Simulation summary

## rock salt magnesium selenide
PBE results
static dielectric constant: 19.7

## GeSiCSn (R3m), (11-20) surface, 7.5 Å film
r2SCAN results
calculated lowest direct bandgap: 0.444 eV

## SnP2S6 (R3)
optB86b-vdW results
formation enthalpy: -0.30 eV per atom

## PrPtCd4 (Cmcm)
r2SCAN results
formation enthalpy: -0.45 eV per atom

## RuReO4 (P21)
PBEsol results
formation enthalpy: -1.35 eV per atom

## VMoSe2Te2 (P3m1)
vdW-DF-cx results
magnetic moment per atom: 0.14 μB/atom

## NaFeS2 (P21/c)
r2SCAN results
maximum local magnetic moment: 3.33 μ_B
spontaneous magnetization: 0.00 T
ferromagnetic stabilization energy relative to the lowest competing magnetic order: -533 meV per magnetic atom

## LiGa (Fd-3m), under biaxial strain of -1% in the (001) plane
PBEsol results
remark: without LO-TO splitting
maximum zone-center phonon frequency (no LO-TO splitting): 372 1/cm

## LuBiSe3 (Cmc21)
HSE06 results
calculated smallest direct gap: 2.30 eV

## Co5Pt (R32), double counting: fixed, kelvin: 600
PBEsol+DMFT at 600 K with a fixed double counting, paramagnetic results
energy gap from paramagnetic DMFT: 0.0 eV
mass renormalisation factor within DMFT: 2.2
Sommerfeld parameter γ per f.u. in dynamical mean-field theory (DMFT): 99.3 mJ/(mol K²)
maximum persistent local magnetic moment along one axis in the paramagnetic state (DMFT): 0.9 μ_B
largest equal-time local moment along one axis in DMFT: 1.67 μ_B

## α-Sr2VO4 (I4/mmm)
r2SCAN+rVV10 results
remark: the magnetic order is undecided
magnetic moment per atom: 0.14 μB/atom

## SnF4 (tin(IV) fluoride) (I4122)
PBE results
calculated density: 2.36 g/cm^3
decomposition energy ΔE_d (compound minus competing phases): 33 meV per atom
energy of cohesion: 3.88 eV per atom
expt.: SnF4 (I4/mmm): density = 4.78 g/cm³ (292 K), cohesive energy = 3.69 eV per atom (heats of formation)

## LiAlSe2 (Pna21)
r2SCAN+rVV10 results
atomic volume: 23.0 Å^3/atom

## B2 VRu (Pm-3m)
PBE results
maximum local magnetic moment: 0.59 μ_B
spontaneous magnetization: 0.26 T
magnitude of the spin polarisation of the Fermi-level density of states: 50 %
ferromagnetic stabilization energy relative to the lowest competing magnetic order: 6 meV per magnetic atom

## Sr2BiTaO6 (P-1)
a calculation of effective masses (r2SCAN on HSE06's structure, without spin-orbit coupling) results
average hole effective mass (r2SCAN): 0.97 m₀
electron DOS mass: 0.72 m₀
effective electron mass m_n* in the direction of lowest mass: 0.57 m₀
largest principal value of the conduction-band effective mass tensor: 1.10 m₀
splitting between the lowest and next conduction bands at the conduction band minimum: 0.32 eV
hole density-of-states effective mass: 1.23 m₀

## CrTcI6 (P42/m)
r2SCAN+rVV10 results
calculated density: 5.26 g/cm^3
decomposition energy ΔE_d (compound minus competing phases): 60 meV per atom
energy of cohesion: 2.75 eV per atom

## CoNiBe2 (Fm-3m)
r2SCAN results
calculated density: 6.60 g/cm^3
decomposition energy ΔE_d (compound minus competing phases): -4 meV per atom
energy of cohesion: 4.60 eV per atom
density of states at the Fermi energy: 0.33 per eV per atom

## MgRhAu (P4/nmm)
r2SCAN results
remark: the magnetic order is undecided
maximum local magnetic moment: 0.60 μ_B
spontaneous magnetization: 0.00 T
magnitude of the spin polarisation of the Fermi-level density of states: 0.0 %
ferromagnetic stabilization energy relative to the lowest competing magnetic order: -1 meV per magnetic atom

## MgBe2AlN3 (P63mc)
r2SCAN, of the electrons alone, at long wavelengths results
refr. index: 2.108
birefringence: 0.079

## NbSeSBr2 (C2/m), ultrathin sheet, 1L
PBE+D3(BJ) results
cleavage energy: 0.29 J m-2

## Ag2TeI6 (C2/m)
r2SCAN results
atomic volume: 38.0 Å^3/atom

## Pb3CSe (P3m1), sheet, 1 layer
rev-vdW-DF2 results
cleavage energy: 0.47 J m-2

## Li2ZnSi3 (P3m1)
r2SCAN results
magnetic moment per atom: 0.00 μB/atom

## BiScInN3 (I4mm)
PBEsol results
atomic volume: 13.7 Å^3/atom